DFT results

Crystal	Space group	Case	Theory	Remark	Result
monoclinic Nb₂RhPd₆	#12	-	r2SCAN meta-GGA	-	unscreened plasma energy of free electrons 3.33 eV; least unscreened plasma energy over polarisations 2.92 eV; lowest plasmon 9.54 eV; sunlight absorbed by an opaque piece 37 %; daylight through a 10 nm film 13 %; width of hyperbolic range 0.00 eV
orthorhombic Ca₂SnS₄	#40	-	r²SCAN+rVV10	-	distance to the next valence band 0.00 eV
monoclinic WP₃O₉	#9	-	r²SCAN+U	-	mean phonon frequency (W) 159 cm-1; mean phonon frequency (P) 651 cm-1; mean phonon frequency (O) 533 cm-1
monoclinic Ta₂MoSe₆	#12	-	r²SCAN+rVV10	-	plasma frequency 1.68 eV; rms Fermi velocity 2.93 ×10⁵ m/s; resistivity times mean free path 56.0 ×10⁻¹⁶ Ω m²; lowest plasma frequency 0.90 eV; highest plasma frequency 2.46 eV; resistivity times mean free path along best axis 29.2 ×10⁻¹⁶ Ω m²
hexagonal MgMn₃Fe₃P₄	#187	-	r2SCAN meta-GGA	-	formation energy -0.4 eV/atom
tetragonal Ag₂SiAs₂	#122	-	r2SCAN meta-GGA	-	hydrostatic bulk modulus 77.7 GPa
trigonal FeCoRuGe	#156	superlattice, 3/3 stacking	DFT (PBEsol)	-	longitudinal speed of sound in a polycrystal 5.851 km/s; transverse speed of sound in a polycrystal 2.930 km/s; elastic Debye temperature 424.8 K
orthorhombic MgAgZn	#74	-	r2SCAN meta-GGA	-	resistivity times mean free path along worst axis 15.6 ×10⁻¹⁶ Ω m²
monoclinic SrZnPuO₅	#15	-	HSE06 hybrid DFT	-	computed band gap 2.5 eV
glassy BN (atomic ratio B:N = 78:22, ρ = 2.094 g/cm³)	-	-	r²SCAN+rVV10	a learned potential made the glass; the alloy has partly unmixed	Cahill-Pohl minimum thermal conductivity at 300 K 1.8 W/(m K); Cahill-Pohl minimum thermal conductivity at high temperature 3.1 W/(m K); longitudinal speed of sound 11.1 km/s; transverse speed of sound 6.61 km/s
tetragonal AgScTe₂	#115	-	r²SCAN+rVV10	-	energy above hull 101 meV/atom; cohesive energy 3.93 eV/atom; density 5.44 g/cm³; formation energy with spin-orbit coupling -0.824 eV/atom
tetragonal MnCrGeO₆	#102	-	r²SCAN+U	-	mean Bader charge (Mn) 2.07 e; mean Bader charge (Cr) 2.13 e; mean Bader charge (Ge) 2.58 e; mean Bader charge (O) -1.13 e